Nb2ScSi2 (space group No. 127) by r2SCAN -> energy above the convex hull 34 meV per atom, crystal binding energy relative to isolated atoms 6.01 eV atom⁻¹, total DOS at the Fermi energy 0.42 per eV per atom, γ_bare 4.95 mJ/(mol K²), mass density 5.80 g cm⁻³
FeYB (space group No. 129), (100) slab, t_film = 12.3 Å by PBEsol+DMFT -> γ 11.676 mJ/(mol K²)
melilite-type ZnSr2Ge2OS6 by r2SCAN -> S_vib(50 K) 37 J/(mol K), S_vib(100 K) 116 J/(mol K), S_vib(200 K) 253 J/(mol K), S_vib(298 K) 354 J/(mol K), S_vib(600 K) 550 J/(mol K), S_vib(1000 K) 700 J/(mol K)
Ni2CoRu3 (space group No. 8) by PBEsol+DMFT -> γ 21.726 mJ/(mol K²)
ZnBeSi2P4 (space group No. 82) by r²SCAN, harmonic -> ratio of upper to lower edge energy of the lowest-energy phonon gap with the r2SCAN meta-GGA (taken as 1 if gapless) 1.13, DFT-r2SCAN zero point energy 61.8 meV per atom, entropy of lattice vibrations at 298 K at the r2SCAN level 155.2 J/(mol K)
AlScCu2O4 (space group No. 164) by r2SCAN -> CV at 50 K 27.2 J/(mol K), CV at 100 K 60.0 J/(mol K), CV at 200 K 117.6 J/(mol K), CV at 298 K 150.4 J/(mol K), CV at 600 K 184.0 J/(mol K), CV at 1000 K 193.6 J/(mol K)
ScBaSe2F (space group No. 123) by r2SCAN -> S_vib(50 K) 24.5 J/(mol K), S_vib(100 K) 69.5 J/(mol K), S_vib(200 K) 137.5 J/(mol K), S_vib(298 K) 183.0 J/(mol K), S_vib(600 K) 267.0 J/(mol K), S_vib(1000 K) 330.0 J/(mol K)
W3Ti (space group No. 71) by r2SCAN -> energy above the convex hull 23 meV per atom, crystal binding energy relative to isolated atoms 7.20 eV atom⁻¹, total DOS at the Fermi energy 0.74 per eV per atom, γ_bare 6.92 mJ/(mol K²), mass density 15.71 g cm⁻³, formation energy with SOC -0.044 eV atom⁻¹